Computed values

MnTe3Y (space group P21/m, No. 11) by r2SCAN+rVV10 → vibrational entropy at 50 K 35.0 J/(mol K), vibrational entropy at 100 K 92.5 J/(mol K), vibrational entropy at 200 K 169.0 J/(mol K), vibrational entropy at 298 K 217.0 J/(mol K), vibrational entropy at 600 K 303.0 J/(mol K), vibrational entropy at 1000 K 366.5 J/(mol K)
Sm3TaO7 (space group C2221) by DFT (r2SCAN) → vibrational entropy at 50 K 21 J/(mol K), vibrational entropy at 100 K 70 J/(mol K), vibrational entropy at 200 K 168 J/(mol K), vibrational entropy at 298 K 249 J/(mol K), vibrational entropy at 600 K 417 J/(mol K), vibrational entropy at 1000 K 552 J/(mol K)
AgCa2O8Rh3 (space group R3m, No. 160) by DFT (r2SCAN) → vibrational entropy at 50 K 21 J/(mol K), vibrational entropy at 100 K 67 J/(mol K), vibrational entropy at 200 K 174 J/(mol K), vibrational entropy at 298 K 270 J/(mol K), vibrational entropy at 600 K 482 J/(mol K), vibrational entropy at 1000 K 652 J/(mol K)
RhSn2 (space group Cmce, No. 64) by DFT (r2SCAN) → vibrational entropy at 50 K 13.5 J/(mol K), vibrational entropy at 100 K 43.5 J/(mol K), vibrational entropy at 200 K 87.6 J/(mol K), vibrational entropy at 298 K 115.8 J/(mol K), vibrational entropy at 600 K 167.4 J/(mol K), vibrational entropy at 1000 K 205.2 J/(mol K)
AuBaSbSr (space group F-43m, No. 216) by r2SCAN+rVV10 → vibrational entropy at 50 K 53.6 J/(mol K), vibrational entropy at 100 K 108.8 J/(mol K), vibrational entropy at 200 K 174.0 J/(mol K), vibrational entropy at 298 K 213.2 J/(mol K), vibrational entropy at 600 K 282.4 J/(mol K), vibrational entropy at 1000 K 333.2 J/(mol K)
double perovskite BiCs2F6Na by DFT (r2SCAN) → vibrational entropy at 50 K 63 J/(mol K), vibrational entropy at 100 K 158 J/(mol K), vibrational entropy at 200 K 294 J/(mol K), vibrational entropy at 298 K 384 J/(mol K), vibrational entropy at 600 K 552 J/(mol K), vibrational entropy at 1000 K 678 J/(mol K)
KTbS2 (space group R-3m) by r2SCAN+rVV10 → vibrational entropy at 50 K 12.8 J/(mol K), vibrational entropy at 100 K 43.2 J/(mol K), vibrational entropy at 200 K 95.6 J/(mol K), vibrational entropy at 298 K 132.0 J/(mol K), vibrational entropy at 600 K 199.2 J/(mol K), vibrational entropy at 1000 K 249.6 J/(mol K)
IrPTe (space group Pbca, No. 61) by DFT (r2SCAN) → vibrational entropy at 50 K 5.7 J/(mol K), vibrational entropy at 100 K 23.7 J/(mol K), vibrational entropy at 200 K 57.9 J/(mol K), vibrational entropy at 298 K 83.4 J/(mol K), vibrational entropy at 600 K 132.6 J/(mol K), vibrational entropy at 1000 K 170.4 J/(mol K)
FeB-type BHf by DFT (r2SCAN) → vibrational entropy at 50 K 2.8 J/(mol K), vibrational entropy at 100 K 11.8 J/(mol K), vibrational entropy at 200 K 29.0 J/(mol K), vibrational entropy at 298 K 43.2 J/(mol K), vibrational entropy at 600 K 73.6 J/(mol K), vibrational entropy at 1000 K 98.0 J/(mol K)
ScTaO4 (space group P21/c) by DFT (r2SCAN) → vibrational entropy at 50 K 6.6 J/(mol K), vibrational entropy at 100 K 24.6 J/(mol K), vibrational entropy at 200 K 69.6 J/(mol K), vibrational entropy at 298 K 109.8 J/(mol K), vibrational entropy at 600 K 199.2 J/(mol K), vibrational entropy at 1000 K 271.8 J/(mol K)
Ba2MoNdO6 (space group P-1, No. 2) by r2SCAN+U → vibrational entropy at 50 K 30 J/(mol K), vibrational entropy at 100 K 90 J/(mol K), vibrational entropy at 200 K 194 J/(mol K), vibrational entropy at 298 K 273 J/(mol K), vibrational entropy at 600 K 431 J/(mol K), vibrational entropy at 1000 K 554 J/(mol K)
Zn2MnPd2O8 (space group C2/m) by DFT (r2SCAN) → vibrational entropy at 50 K 13 J/(mol K), vibrational entropy at 100 K 51 J/(mol K), vibrational entropy at 200 K 142 J/(mol K), vibrational entropy at 298 K 226 J/(mol K), vibrational entropy at 600 K 417 J/(mol K), vibrational entropy at 1000 K 575 J/(mol K)
3R-NbSe2 by r2SCAN+rVV10 → vibrational entropy at 50 K 8.4 J/(mol K), vibrational entropy at 100 K 30.0 J/(mol K), vibrational entropy at 200 K 69.0 J/(mol K), vibrational entropy at 298 K 96.0 J/(mol K), vibrational entropy at 600 K 146.4 J/(mol K), vibrational entropy at 1000 K 184.2 J/(mol K) [experiment: NbSe2 (P63/mmc): standard entropy = 103.5 J/(mol K) (298.15 K)]
MgSSeZn (space group P3m1, No. 156) by DFT (r2SCAN) → vibrational entropy at 50 K 14.4 J/(mol K), vibrational entropy at 100 K 42.0 J/(mol K), vibrational entropy at 200 K 90.0 J/(mol K), vibrational entropy at 298 K 124.8 J/(mol K), vibrational entropy at 600 K 191.2 J/(mol K), vibrational entropy at 1000 K 241.6 J/(mol K)
HoO4V (space group I41/amd, No. 141) by DFT (r2SCAN) → vibrational entropy at 50 K 7.8 J/(mol K), vibrational entropy at 100 K 30.6 J/(mol K), vibrational entropy at 200 K 80.4 J/(mol K), vibrational entropy at 298 K 120.6 J/(mol K), vibrational entropy at 600 K 207.6 J/(mol K), vibrational entropy at 1000 K 279.6 J/(mol K)
Bi2FeInO6 (space group R3, No. 146) by r2SCAN+U → vibrational entropy at 50 K 26 J/(mol K), vibrational entropy at 100 K 75 J/(mol K), vibrational entropy at 200 K 170 J/(mol K), vibrational entropy at 298 K 247 J/(mol K), vibrational entropy at 600 K 404 J/(mol K), vibrational entropy at 1000 K 527 J/(mol K)